At the r2SCAN+rVV10 level, Cu2ZnSiTe2S2 (100) (C2) shows a surface energy γ of 0.51 J/m².
According to DFT (r2SCAN), pyrochlore Lu2Sn2O7 (331) (remark: may be polar) has a surface energy γ of 1.52 J/m².
According to r2SCAN+rVV10, the (110) surface of CsAgZrTe2S (Cmcm) has a surface energy γ of 0.48 J/m².
At the DFT (r2SCAN) level, the (100) surface of Co2Rh2Be3Si (P-4m2) (no spin) shows a surface energy γ of 2.62 J/m².
At the DFT (r2SCAN) level, MnCuGa (10-13) (P6_3/mmc) shows a surface energy γ of 1.39 J/m².
According to r2SCAN+rVV10, NdAgCl4 (101) (I4_1/a) (remark: perhaps lowered by a distortion) has a surface energy γ of 0.35 J/m².
According to DFT (r2SCAN), the (001) surface of Zr2O(AsO4)2 (C2/m) (ending in ZrO3 over OAs) has a surface energy γ of 0.75 J/m².
According to DFT (r2SCAN), the (210) surface of Mg3Ru2 (P4132) has a surface energy γ of 1.43 J/m².
According to DFT (r2SCAN), CaAgAs (11-21) (P-62m) has a surface energy γ of 0.83 J/m².
According to BLYP, LaRuSn (001) (C2/m) (5.0 Å film) (remark: doubtful: it includes the strain energy of another functional's geometry) has a surface energy γ of 0.53 J/m².
According to DFT (r2SCAN), the (1-11) surface of Ca7Zn24PtO32 (P1) has a surface energy γ of 0.81 J/m².
According to DFT (r2SCAN), Ta16CuGa7C4 (20-25) (R3m) has a surface energy γ of 2.56 J/m².